Calculated properties

3R-tungsten(IV) selenide [R3m] by r2SCAN+rVV10 -> E_f -0.61 eV atom⁻¹; vs measured: WSe2 (P63/mmc): formation enthalpy = -190.2 kJ/mol, or -0.6571 eV/atom (298.15 K, third-law evaluation of vapour pressures at 1173-1423 K, uncertainty 10 kJ/mol, Knudsen effusion)
Zn2Ga2Sn2Sb5As [C2] by r²SCAN -> theoretical bandgap 0.00 eV
La10Al5Br4 [I4/mcm] by r2SCAN+rVV10 -> net magnetization 0.001 T, spin polarization at E_F -8 %
Tl4CdNb2O8 [C2] by HSE -> net spin moment 0.00 Bohr magnetons per atom
InSbS [Cm], holes by HSE06 with spin–orbit coupling -> 600 K Seebeck coefficient when doped to 1e+18 carriers per cubic centimeter 579 μV K⁻¹, 600 K Seebeck coefficient when doped to 1e+19 carriers per cubic centimeter 381 μV K⁻¹, 600 K Seebeck coefficient when doped to 1e+20 carriers per cubic centimeter 188 μV K⁻¹, 600 K Seebeck coefficient when doped to 1e+21 carriers per cubic centimeter 58 μV K⁻¹
Nb2MoVS8 [Pmm2] by r2SCAN+D3(BJ)-ATM -> theoretical bandgap 0.00 eV
Sc8Co2In [Imm2] by r²SCAN -> nearest-neighbour bond length d(Sc–Co) 2.55 Å, nearest-neighbour bond length d(Sc–In) 2.81 Å
Rb2Pb3O6 [C2/m] by r²SCAN -> E_f -1.21 eV atom⁻¹
Gd2Ti2O7 [Fd-3m] by r²SCAN -> mean vibrational wavenumber of the Gd sublattice 112 cm-1, mean vibrational wavenumber of the Ti sublattice 270 cm-1, mean vibrational wavenumber of the O sublattice 413 cm-1
BaGeSiS4 [P21/m], interstitial H, in the growth that favours it most by r2SCAN+rVV10 with HSE06 band edges -> formation energy with the Fermi level at midgap 1.46 eV
Y2Ru2Si2B [C2/m] by r²SCAN -> Y 4d electron count per atom (filled states) 2.0, barycentre of the filled part of the Y 4d band referenced to the Fermi energy -2.61 eV, Ru 4d electron count per atom (filled states) 7.4, barycentre of the filled part of the Ru 4d band referenced to the Fermi energy -2.97 eV, Si 3p electron count per atom (filled states) 2.8, barycentre of the filled part of the Si 3p band referenced to the Fermi energy -3.29 eV
K2Pb(OH)6 [R-3], self-trapped electron by r²SCAN -> E_trap 0.47 eV, depth of the level below the bottom of the conduction band 1.79 eV, lattice distortion energy 1.32 eV, activation energy for hopping 0.40 eV